- rhombohedral Cd2BaLi2Ge2 (R-3m, #166): linear response in r2SCAN electron-phonon coupling constant λ (r2SCAN) 0.34
- trigonal SnGe2S3Se3 (P31m, #157), sheet, 3-layer: PBE+D3(BJ) cleavage energy 0.4 J/m2
- orthorhombic CdIBr (Pmc21, #26): r2SCAN with spin-orbit coupling r2SCAN+SOC band gap 2.62 eV
- tetragonal Ba3SiO5 (tribarium silicate) (I4/mcm, #140): r2SCAN+rVV10 ρ 5.84 g/cm³, energy above the convex hull of competing phases -10 meV atom⁻¹, atomization energy per atom 6.09 eV per atom
- monoclinic In4Li12AsP7 (C2, #5): at 0 K, r2SCAN largest component of the clamped Pockels tensor 5.23 pm/V, largest n³r at constant strain 110.9 pm/V, n³r^S/ε in the optimum orientation (ε ∥ applied field) 8.25 pm/V
- orthorhombic MnLi2Cl4 (Imma, #74): r2SCAN calculated smallest direct gap 3.70 eV
- half-Heusler PtScSb (F-43m, #216): PBEsol+SOC V/N 21 Å³ per atom
- orthorhombic BiCaLi (Pnma, #62): HSE06 calculated smallest direct gap 1.09 eV, ρ 5.45 g/cm³
- monoclinic Bi2Ni3S2 (C2/m, #12): r2SCAN ρ 8.48 g/cm³, energy above the convex hull of competing phases -10 meV atom⁻¹, atomization energy per atom 3.81 eV per atom, density of states at the Fermi energy 0.29 per eV per atom; vs lab value: Bi2Ni3S2 (parkerite, Pmc21): density 8.4 g/cm³
- tetragonal InCu2Y2 (P4/mbm, #127): a learned potential, quasi-harmonic to first order, on a structure that the potential relaxed and DFT didn't direction-averaged linear CTE at 300 K (MLIP) 12.8 ppm/K, mean α_L (ML potential, 300–1000 K) 13.1 ppm/K, Grüneisen parameter γ at 300 K (MLIP) 1.56, thermal pressure coefficient at 300 K from a machine-learning potential 2.98 MPa/K, axial thermal expansivity along a at T = 300 K using a machine-learned force field 14.7 ppm/K, α_b (300 K, MLIP) 14.7 ppm/K
- cubic ordered Hf0.25Zr0.75C (Pm-3m, #221): r2SCAN density of states within about 0.4 eV of the Fermi energy 0.129 states/eV per atom
- cubic CsGeBr3 (Pm-3m): LDA (VWN) hole eff. mass (directional harmonic avg.) 0.060 mₑ
- orthorhombic Be2Na3Ge3As (Cmcm, #63): HSE06 calculated smallest direct gap 0.39 eV
- K2TiMoO6 (R3m): r2SCAN V/N 12 Å³ per atom
- monoclinic Pb2CO3F2 (C2, #5): r2SCAN+rVV10 V/N 15 Å³ per atom
- rhombohedral LaAgC2O6 (R3, #146): PET-MAD, quasi-harmonic to first order (on a structure that the potential relaxed and DFT didn't) direction-averaged linear CTE at 300 K (MLIP) 24.9 ppm/K, Grüneisen parameter γ at 300 K (MLIP) 1.45, axial thermal expansivity along a at T = 300 K using a machine-learned force field 6.5 ppm/K, α_b (300 K, MLIP) 6.5 ppm/K, α_c (300 K, MLIP) 61.9 ppm/K